Calculated properties

Calculations on the (10-10) trigonal MgTi₂Ir₃ surface in #164 with r²SCAN yield a surface energy σ of 2.0 J/m². Calculations on the (110) orthorhombic Rb₂HgGe surface in #63 with r²SCAN yield a surface energy σ of 0.2 J/m².